Calculated properties

At the PET-OMAD-S (machine-learned potential) level, monoclinic Ta2VCN2 in Pm, monoclinic shows a volume of the unit cell of 64.18 Å³ and a number of formula units Z of 1. At the r²SCAN level, cubic Ti6In2N in Fm-3m, cubic shows a volume of the unit cell (Z = 4) of 579.9 Å³ and a volume per atom of 16.11 Å³. At the r²SCAN level, orthorhombic Mn4Pt2CuAg in C222, orthorhombic shows a volume of the unit cell of 233.6 Å³ and a number of formula units Z of 2. According to PET-OMat-S+D3(BJ) (machine-learned potential), rhombohedral KNbO3 in R3m has a volume of the unit cell (hexagonal axes) of 200.2 Å³ and a number of atoms in the cell of 15. At the GGA-PBEsol level, PbSrZrSnO6 in P4/mmm shows a volume of the unit cell (20 atoms) of 276.6 Å³. According to vdW-DF-cx, skutterudite CeFe4P12 has a volume of the unit cell (34 atoms) of 463.1 Å³ and a volume per atom of 13.62 Å³. At the GGA-PBEsol level, tetragonal Ta2NbPt in P4/mmm, tetragonal shows a volume of the unit cell (4 atoms) of 67.10 Å³. At the LDA level, monoclinic C22H8NiO6S12 in P21/c, monoclinic shows a volume of the unit cell (Z = 2) of 1268 Å³.